Simulation summary

Q: What does r2SCAN give for Ti2Rh9Pd (P4/mmm)?
A: The mean Bader basin volume (Ti) is 8.8 Å³, the mean Bader basin volume (Rh) is 15.1 Å³ and the mean Bader basin volume (Pd) is 14.1 Å³.

Q: What does r2SCAN give for NbPd9Cu2 (P4/mmm)?
A: The absorption of a small sphere in water (400 to 700 nm) is 13 μm²/μm³ and the absorption of a small sphere in water (700 to 1350 nm) is 3.5 μm²/μm³.